With r2SCAN+U+rVV10, we obtain for monoclinic CsNaMnBr4 (cesium sodium manganese bromide) (P21/m) a density of states effective mass for electrons of 0.42 m_0, a conduction band effective density of states Nc at room temperature of 6.9e+18 cm^-3, a CB1–CB2 separation within the CBM spin channel of 0.23 eV, a hole effective mass mp* of 1.7 m_0, a density-of-states mass md* for holes of 6.1 m_0 and an effective valence band density of states (300 K) of 3.8e+20 cm^-3.
Calculations on rhombohedral Rb2Nb6VCl18 (rubidium niobium vanadium chloride) (R-3) with r2SCAN+U yield a density of states effective mass for electrons of 17 m_0, a conduction band effective density of states Nc at room temperature of 1.8e+21 cm^-3, a CB1–CB2 separation within the CBM spin channel of 0.00 eV, a spin splitting between the conduction band edges of 0.00 eV, a hole effective mass mp* of 7.4 m_0 and a density-of-states mass md* for holes of 4.2 m_0.